| Compound | Space group | Functional | Result |
|---|---|---|---|
| Cr4GaSnN2 (chromium gallium tin nitride) | P-6m2, No. 187 | r²SCAN | cell volume per atom 12.8 Å3/atom |
| antiperovskite Sr3PbO | Pm-3m | r2SCAN+rVV10 | C11 99.1 GPa; C12 23.5 GPa; C44 42.5 GPa |